monoclinic Na2MgGeO4 in Pc was studied in r²SCAN, where its elastic constant (C46) equals -0.2 GPa.
Within r²SCAN, orthorhombic Ba5NbN4F2 in Amm2 is found to have an elastic constant (C11) of 99.9 GPa, an elastic constant (C12) of 48.7 GPa, an elastic constant (C13) of 39.3 GPa, an elastic constant (C22) of 77.3 GPa, an elastic constant (C23) of 36.3 GPa and an elastic constant (C33) of 117 GPa.
monoclinic Sc2Zr in C2/m was studied in r²SCAN, where its elastic constant (C46) equals 0.1 GPa.
Within r²SCAN, Sr2MgSbO6 in Fm-3m is found to have an elastic constant (C11) of 243 GPa, an elastic constant (C12) of 76.3 GPa and an elastic constant (C44) of 62.9 GPa.
Within r²SCAN, monoclinic YSeS in P21/c is found to have an elastic constant (C44) of 62.0 GPa, an elastic constant (C55) of 34.6 GPa, an elastic constant (C66) of 38.6 GPa, an elastic constant (C15) of -1.0 GPa, an elastic constant (C25) of 2.7 GPa and an elastic constant (C35) of 3.5 GPa.
Within r²SCAN, triclinic Ag2ZrSe3 in P1 is found to have an elastic constant (C24) of 1.9 GPa, an elastic constant (C25) of 0.0 GPa, an elastic constant (C26) of 8.9 GPa, an elastic constant (C34) of 2.2 GPa, an elastic constant (C35) of -1.4 GPa and an elastic constant (C36) of 3.1 GPa.
monoclinic Zr3Fe in C2/m was studied in r²SCAN, where its elastic constant (C44) equals 36.8 GPa, its elastic constant (C55) equals 25.5 GPa, its elastic constant (C66) equals 36.8 GPa, its elastic constant (C15) equals -0.9 GPa, its elastic constant (C25) equals 2.6 GPa and its elastic constant (C35) equals -0.4 GPa.
Within r²SCAN, Ba3SrMg4F16 in Cm is found to have an elastic constant (C11) of 85.3 GPa, an elastic constant (C12) of 47.2 GPa, an elastic constant (C13) of 40.7 GPa, an elastic constant (C22) of 149 GPa, an elastic constant (C23) of 57.7 GPa and an elastic constant (C33) of 90.2 GPa.
Within r²SCAN, CoNi4Al5 in P4/mmm is found to have an elastic constant (C11) of 243 GPa, an elastic constant (C12) of 147 GPa, an elastic constant (C13) of 141 GPa, an elastic constant (C33) of 253 GPa, an elastic constant (C44) of 138 GPa and an elastic constant (C66) of 140 GPa.
Within r²SCAN, tetragonal ScNi2Al2 in P4/nmm (remark: elastically unstable) is found to have an elastic constant (C11) of 113 GPa, an elastic constant (C12) of 144 GPa, an elastic constant (C13) of 107 GPa, an elastic constant (C33) of 165 GPa, an elastic constant (C44) of 49.9 GPa and an elastic constant (C66) of 75.9 GPa.
Within r²SCAN, Ca2RuO4 in I4/mmm is found to have an elastic constant (C11) of 348 GPa, an elastic constant (C12) of 53.8 GPa, an elastic constant (C13) of 92.5 GPa, an elastic constant (C33) of 279 GPa, an elastic constant (C44) of 68.2 GPa and an elastic constant (C66) of 40.4 GPa.
Within r²SCAN, tetragonal MgSc4Se5 in I4/m is found to have an elastic constant (C11) of 156 GPa, an elastic constant (C12) of 52.7 GPa, an elastic constant (C13) of 37.4 GPa, an elastic constant (C33) of 178 GPa, an elastic constant (C44) of 30.9 GPa and an elastic constant (C66) of 37.9 GPa.
Within r²SCAN, Sc3Ga3Al in C2/m is found to have an elastic constant (C46) of -1.7 GPa.
Within r2SCAN+rVV10, BaPtAl in P4/nmm is found to have an elastic constant (C11) of 76.2 GPa, an elastic constant (C12) of 25.2 GPa, an elastic constant (C13) of 18.1 GPa, an elastic constant (C33) of 13.6 GPa, an elastic constant (C44) of 16.4 GPa and an elastic constant (C66) of 11.9 GPa.
orthorhombic La6RuZn5 in Immm was studied in r²SCAN, where its elastic constant (C11) equals 89.1 GPa, its elastic constant (C12) equals 40.7 GPa, its elastic constant (C13) equals 32.5 GPa, its elastic constant (C22) equals 77.6 GPa, its elastic constant (C23) equals 43.0 GPa and its elastic constant (C33) equals 93.0 GPa.
orthorhombic SrAuIn4 in Cmcm was studied in r²SCAN, where its elastic constant (C11) equals 88.2 GPa, its elastic constant (C12) equals 29.9 GPa, its elastic constant (C13) equals 48.8 GPa, its elastic constant (C22) equals 99.5 GPa, its elastic constant (C23) equals 25.2 GPa and its elastic constant (C33) equals 75.9 GPa.
Within r2SCAN+rVV10, triclinic Zr(NH3)F4 in P-1 is found to have an elastic constant (C45) of -0.2 GPa, an elastic constant (C46) of 6.2 GPa and an elastic constant (C56) of -1.2 GPa.
Sr12As5N2 in C2/m was studied in r2SCAN+rVV10, where its elastic constant (C44) equals 9.4 GPa, its elastic constant (C55) equals 21.1 GPa, its elastic constant (C66) equals 16.5 GPa, its elastic constant (C15) equals -1.3 GPa, its elastic constant (C25) equals 0.7 GPa and its elastic constant (C35) equals 1.4 GPa.
monoclinic Sc2Mn2Ga2C in C2/m was studied in r²SCAN, where its elastic constant (C44) equals 98.8 GPa, its elastic constant (C55) equals 73.7 GPa, its elastic constant (C66) equals 70.8 GPa, its elastic constant (C15) equals 10.3 GPa, its elastic constant (C25) equals -4.0 GPa and its elastic constant (C35) equals 8.5 GPa.
rhombohedral La2NiMnO6 in R-3 was studied in r2SCAN+U, where its elastic constant (C11) equals 263 GPa, its elastic constant (C12) equals 144 GPa, its elastic constant (C13) equals 130 GPa, its elastic constant (C33) equals 273 GPa, its elastic constant (C44) equals 83.2 GPa and its elastic constant (C14) equals 6.4 GPa.
Within r²SCAN, orthorhombic ZrMnP in Pnma is found to have an elastic constant (C44) of 125 GPa, an elastic constant (C55) of 103 GPa and an elastic constant (C66) of 153 GPa.
Within r²SCAN, trigonal AgRuTeO6 in P-31c is found to have an elastic constant (C11) of 236 GPa, an elastic constant (C12) of 125 GPa, an elastic constant (C13) of 42.8 GPa, an elastic constant (C33) of 67.0 GPa, an elastic constant (C44) of 14.5 GPa and an elastic constant (C15) of -0.3 GPa.
Within r²SCAN, orthorhombic Fe3B4 in Immm is found to have an elastic constant (C44) of 194 GPa, an elastic constant (C55) of 157 GPa and an elastic constant (C66) of 181 GPa.
C49 HfSi2 in Cmcm was studied in r²SCAN, where its elastic constant (C44) equals 112 GPa, its elastic constant (C55) equals 128 GPa and its elastic constant (C66) equals 116 GPa.